Simulation summary

TiNiCuAl (space group F-43m); DFT (PBEsol); unit cell volume: 204.3 Å³; number of formula units Z: 4
NbYBa2O6 (space group Fm-3m, #225); rev-vdW-DF2; unit cell volume: 615.5 Å³; number of formula units Z: 4; volume per atom: 15.39 Å³
Ga3AlP4 (space group P3m1, #156); GFN1-xTB (tight binding); unit cell volume (8 atoms): 177.8 Å³
Be3O(BO3)Br (space group C2); r²SCAN+rVV10; unit cell volume: 251.1 Å³; number of atoms in the cell: 18; volume per atom: 13.95 Å³
SnSTe (space group R-3m, #166); DFT-LDA; unit cell volume (hexagonal axes): 448.6 Å³; number of atoms in the cell: 18
W3Ti (space group R-3m, #166); r²SCAN+rVV10+SOC; unit cell volume (hexagonal axes, Z = 3): 188.7 Å³
CuZrTi (space group I4mm, #107); MACE-MPA-0 (machine-learned potential); unit cell volume: 104.6 Å³; number of atoms in the cell: 6; volume per atom: 17.43 Å³
Cd3Hg3RbGeAs3S12 (space group R3, #146); r²SCAN+rVV10; unit cell volume (hexagonal axes, 69 atoms): 1746 Å³; volume per atom: 25.30 Å³
Pd4Ni2Sn3 (space group Amm2); MACE-MPA-0 (machine-learned potential); unit cell volume (Z = 2): 294.6 Å³
CrWCa2O6 (space group P2_1/c, #14); PBE+U; unit cell volume (Z = 2): 238.4 Å³
Mo3Ti3Ge2Si (space group P-62m, #189); AM05; unit cell volume: 135.8 Å³; number of atoms in the cell: 9
RhNiF6 (space group P312, #149); DFT (PBEsol); unit cell volume: 88.89 Å³; number of atoms in the cell: 8